{"formula": "Pb6SiO8", "sg": "F-43m", "xc": "DFT-r2SCAN", "unit cell volume [Å³]": 1206, "number of formula units Z": 4}
{"formula": "HfWSSe3", "sg": "P3m1", "xc": "rev-vdW-DF2", "unit cell volume [Å³]": 131.1, "number of formula units Z": 1}
{"formula": "rhombohedral WS2", "xc": "GFN1-xTB (tight binding)", "unit cell volume (hexagonal axes) [Å³]": 152.5, "number of formula units Z": 3}
{"formula": "CeIrZn2", "sg": "Cmcm", "xc": "DFT-r2SCAN", "unit cell volume (16 atoms) [Å³]": 297.1}
{"formula": "PrCo2B2", "sg": "I4/mmm", "xc": "DFT-r2SCAN", "unit cell volume [Å³]": 128.8, "number of formula units Z": 2}
{"formula": "CaAg2Al3", "sg": "P6/mmm", "xc": "DFT-r2SCAN", "unit cell volume [Å³]": 115.1, "number of formula units Z": 1}
{"formula": "NiIn2GeO6", "sg": "R3", "xc": "r2SCAN+U", "unit cell volume (hexagonal axes, 30 atoms) [Å³]": 328.8}
{"formula": "Nd3TaO7", "sg": "C222_1", "xc": "DFT-r2SCAN", "unit cell volume (44 atoms) [Å³]": 646.8}
{"formula": "B2 TiOs", "sg": "Pm-3m", "xc": "DFT-PBEsol", "unit cell volume (2 atoms) [Å³]": 28.67}
{"formula": "La2CoTiO6", "sg": "P4/mmm", "xc": "DFT-PBEsol", "unit cell volume [Å³]": 113.8, "number of atoms in the cell": 10, "volume per atom [Å³]": 11.38}
{"formula": "RaAu", "sg": "Cmcm", "xc": "DFT-r2SCAN", "unit cell volume [Å³]": 291.0, "number of formula units Z": 4, "volume per atom [Å³]": 36.38}
{"formula": "Zn2Al2S5", "sg": "P-3m1", "xc": "PBE+D3(BJ)", "unit cell volume [Å³]": 153.2, "number of formula units Z": 1, "volume per atom [Å³]": 17.02}